First-principles data

orthorhombic Zn₅AuY₆ in No. 65 | r2SCAN meta-GGA | shear modulus 36.4 GPa | modulus of elasticity 93.0 GPa | Poisson coefficient 0.28 | theoretical density 6.45 g cm⁻³ | bulk modulus under hydrostatic loading 69.7 GPa | universal anisotropy 0.40
monoclinic CaSbF₅ in No. 15 | r2SCAN meta-GGA | valence-band separation Ev1 − Ev2 0.64 eV
orthorhombic Ga₂BiSbO₈ in No. 65 | r2SCAN meta-GGA | occupation n_6s per Bi atom 1.0 | DOS-weighted average of E − E_VBM over occupied Bi 6s states -9.40 eV | occupation n_6p per Bi atom 1.1 | DOS-weighted average of E − E_VBM over occupied Bi 6p states -4.52 eV | occupation n_4s per Ga atom 0.5 | DOS-weighted average of E − E_VBM over occupied Ga 4s states -6.04 eV
triclinic C₂₀H₁₂Cl₂N₂ in No. 2 | r2SCAN+rVV10 shifted to the HSE06 gap | index of refraction at 589 nm for light polarized 30° from the c-axis 1.66 | principal refractive index at 589 nm (53° from a) 2.03 | refractive index at 589 nm for light polarized at 34° to b 2.35